Computed values

1. CsY(SeO3)Cl2 (space group No. 14): r2SCAN+rVV10 shear modulus 13.2 GPa, Young's modulus 34.0 GPa, Poisson ratio 0.29, density 3.53 g/cm³, hydrostatic bulk modulus 21.9 GPa, universal anisotropy index 5.3
2. LaMnNiGe2 (space group I-4m2): r²SCAN shear modulus 52.3 GPa, Young's modulus 134 GPa, Poisson ratio 0.28, density 7.18 g/cm³, hydrostatic bulk modulus 99.8 GPa, universal anisotropy index 0.15
3. Ba3P2S8 (space group No. 164): r2SCAN+rVV10 shear modulus 22.0 GPa, Young's modulus 55.7 GPa, Poisson ratio 0.27, density 3.68 g/cm³, hydrostatic bulk modulus 39.6 GPa, universal anisotropy index 0.52
4. V2Ni2Pt (space group No. 71): r²SCAN shear modulus 102 GPa, Young's modulus 261 GPa
5. ZrTi3N4 (space group Pm-3m): r²SCAN shear modulus 183 GPa, Young's modulus 452 GPa
6. TiRu5Al4 (space group P4/mmm): r²SCAN shear modulus 113 GPa, Young's modulus 290 GPa, Poisson ratio 0.28, density 8.13 g/cm³, hydrostatic bulk modulus 223 GPa, universal anisotropy index 0.02
7. SrCuSi (space group P63/mmc): r²SCAN shear modulus 29.4 GPa, Young's modulus 76.3 GPa, Poisson ratio 0.30, density 4.39 g/cm³, hydrostatic bulk modulus 62.3 GPa, universal anisotropy index 0.51
8. Cu2FeO4 (space group Imma): r2SCAN+U+rVV10 shear modulus 66 GPa, Young's modulus 175 GPa